When C8H4O8Pb2 (P-1) is calculated with r²SCAN+rVV10, the d_NN(H–C) is 1.09 Å, the d_NN(C–O) is 1.25 Å and the d_NN(Pb–O) is 2.47 Å.

When PuAu2Na2Se4 (C2/m) is calculated with DFT (r2SCAN), the d_NN(Au–Se) is 2.53 Å, the d_NN(Pu–Se) is 2.88 Å and the d_NN(Na–Au) is 3.05 Å.

We ran DFT (r2SCAN) on UOs4B4 (I41/acd) and found that its nearest-neighbour B–B distance is 1.80 Å, its d_NN(Os–B) is 2.14 Å and its d_NN(U–Os) is 2.93 Å.

When C9H9N3O2 (P-1) is calculated with r²SCAN+rVV10, the d_NN(C–H) is 1.08 Å, the d_NN(O–N) is 1.23 Å, the d_NN(C–N) is 1.35 Å, the nearest-neighbour N–N distance is 1.35 Å and the nearest-neighbour C–C distance is 1.37 Å.

When GaInCdTe2Se2 (C2) is calculated with r²SCAN+rVV10, the d_NN(Ga–Se) is 2.43 Å, the d_NN(Ga–Te) is 2.61 Å, the d_NN(In–Se) is 2.61 Å and the d_NN(Cd–Se) is 2.67 Å.

When SnKCsF4 (I4mm) is calculated with r²SCAN+rVV10, the d_NN(Sn–F) is 2.10 Å, the d_NN(K–F) is 2.48 Å and the d_NN(Cs–F) is 3.05 Å.

We ran DFT (r2SCAN) on Sm2Ir3Ge5 (Ibam) and found that its d_NN(Ir–Ge) is 2.39 Å and its d_NN(Sm–Ge) is 2.98 Å.

We ran r²SCAN+rVV10 on Cr3CsTe5 (C2/m) and found that its d_NN(Cr–Te) is 2.70 Å and its d_NN(Cs–Te) is 3.75 Å.

We ran r²SCAN+U on RuNi2Na2O6 (C2/m) and found that its d_NN(Ru–O) is 1.95 Å, its d_NN(Ni–O) is 1.97 Å and its d_NN(Na–O) is 2.34 Å.

When Ir2MgO6 (P4_2/mnm) is calculated with DFT (r2SCAN), the d_NN(Ir–O) is 1.92 Å and the d_NN(Mg–O) is 2.00 Å.

When NiCd2Rb3Cl9 (P-3m1) is calculated with r²SCAN+U+rVV10, the d_NN(Ni–Cl) is 2.41 Å, the d_NN(Cd–Cl) is 2.58 Å and the d_NN(Rb–Cl) is 3.57 Å.

When HfO5S (Pnma) is calculated with DFT (r2SCAN), the d_NN(S–O) is 1.46 Å and the d_NN(Hf–O) is 1.91 Å.

When Sr2AuPaS5 (Cmc21) is calculated with r²SCAN+rVV10, the d_NN(Au–S) is 2.40 Å, the d_NN(Pa–S) is 2.57 Å and the d_NN(Sr–S) is 2.91 Å.

We ran DFT (r2SCAN) on Pt2Ca2O7 (Fd-3m) and found that its d_NN(Pt–O) is 1.98 Å and its d_NN(Ca–O) is 2.21 Å.

When CaPa2MoO8 (Cmmm) is calculated with DFT (r2SCAN), the d_NN(Mo–O) is 2.02 Å, the d_NN(Pa–O) is 2.15 Å and the d_NN(Ca–O) is 2.25 Å.

We ran DFT (r2SCAN) on La2NSeF (C2/m) and found that its d_NN(La–N) is 2.34 Å, its d_NN(La–F) is 2.51 Å and its d_NN(La–Se) is 3.09 Å.

We ran DFT (r2SCAN) on Li4O3H3Br (P2_1/m) and found that its d_NN(O–H) is 0.96 Å, its d_NN(Li–O) is 1.92 Å and its d_NN(Li–Br) is 2.56 Å.

We ran r²SCAN+rVV10 on ZnYNaCl6 (P-31c) and found that its d_NN(Zn–Cl) is 2.47 Å, its d_NN(Y–Cl) is 2.64 Å and its d_NN(Na–Cl) is 2.80 Å.

We ran r²SCAN+rVV10 on Sn4AuAs3 (R3m) and found that its d_NN(Sn–As) is 2.63 Å and its d_NN(Au–Sn) is 2.66 Å.

When AuNb2 (Fmmm) is calculated with DFT (r2SCAN), the nearest-neighbour Au–Au distance is 2.80 Å and the nearest-neighbour Nb–Nb distance is 2.80 Å.

We ran DFT (r2SCAN) on MnCuLa2S5 (Cmc2_1) and found that its d_NN(Cu–S) is 2.27 Å, its d_NN(Mn–S) is 2.38 Å and its d_NN(La–S) is 2.90 Å.

When AuScGe (Pnma) is calculated with DFT (r2SCAN), the d_NN(Au–Ge) is 2.56 Å and the d_NN(Sc–Ge) is 2.79 Å.

When MnSeO3 (P2_1/c) is calculated with r²SCAN+U, the d_NN(Se–O) is 1.68 Å and the d_NN(Mn–O) is 2.10 Å.

When NpCe2Ba3N6 (C2/m) is calculated with DFT (r2SCAN), the d_NN(Np–N) is 2.21 Å, the d_NN(Ce–N) is 2.48 Å and the d_NN(Ba–N) is 2.86 Å.